Calculated properties

Sc5BS4 (I4/m), (110) facet
functional: r²SCAN
surface energy: 0.92 J/m2

RbBeSnCl5 (C2/c)
functional: r2SCAN+rVV10
average Rb Bader charge: 0.88 e
average Be Bader charge: 1.73 e
average Sn Bader charge: 1.37 e
average Cl Bader charge: -0.79 e

UY4As5 (I4/m)
functional: r²SCAN
magnitude of the spin contribution to the uranium magnetic moment in the presence of SOC: 2.02 Bohr magnetons
total spin magnetic moment with spin-orbit coupling: 2.34 μB per formula unit

MnNiSi (Pnma)
functional: r²SCAN
√⟨u²⟩ per Cartesian component for Mn at 298 K: 0.070 angstrom
√⟨u²⟩ per Cartesian component for Ni at 298 K: 0.065 angstrom
√⟨u²⟩ per Cartesian component for Si at 298 K: 0.067 angstrom

BaF (Fddd)
functional: r²SCAN
mean vibrational frequency: 134 1/cm
Debye temp. (from avg. phonon frequency): 256 K
largest gap in the vibrational density of states (VDOS): 0 1/cm
phonon zero-point energy E_ZP: 24.9 meV/atom
c_v at 298 K: 0.306 J g⁻¹ K⁻¹

orthorhombic perovskite HfCaO3, electron transport
functional: r2SCAN+SOC
thermoelectric power at 600 K and a carrier density of 1e+18 cm⁻³: -631 μV K⁻¹
thermoelectric power at 600 K and a carrier density of 1e+19 cm⁻³: -434 μV K⁻¹
thermoelectric power at 600 K and a carrier density of 1e+20 cm⁻³: -251 μV K⁻¹
thermoelectric power at 600 K and a carrier density of 1e+21 cm⁻³: -116 μV K⁻¹

TiN (R3m)
functional: r²SCAN
bulk modulus B_0: 289 GPa
experiment: TiN (rock-salt, Fm-3m): bulk modulus 318 GPa

Ca2GeS3 (Immm)
functional: r²SCAN
elastic stiffness constant C11: 115 GPa
elastic stiffness constant C12: 22.3 GPa
elastic stiffness constant C13: 50.4 GPa
elastic stiffness constant C22: 147 GPa
elastic stiffness constant C23: 22.8 GPa
elastic stiffness constant C33: 117 GPa

Au3NiKC6N6 (P312)
functional: r2SCAN+rVV10
computed largest gap near E_F: 2.208 eV
computed E_gap (HOMO-LUMO): 2.208 eV

F-43m SiC(110) on F-43m ZnS(110)
functional: r2SCAN+rVV10 with HSE06 band edges
valence band lineup (SiC measured from ZnS): 0.40 eV
conduction band lineup (SiC measured from ZnS): -0.78 eV

SnInNi3S2 (R-3m)
functional: r²SCAN
elastic shear modulus: 37.0 GPa
tensile modulus: 96.2 GPa
Poisson's ratio σ: 0.30
mass density: 6.93 g/cm^3
bulk modulus under hydrostatic loading: 80.4 GPa
elastic anisotropy (universal index): 0.28

BaSr15Ca4 (P4/mmm)
functional: r²SCAN
fractional change in magnetic moment per fractional change in volume: 1.47
bulk modulus under hydrostatic loading: 12.1 GPa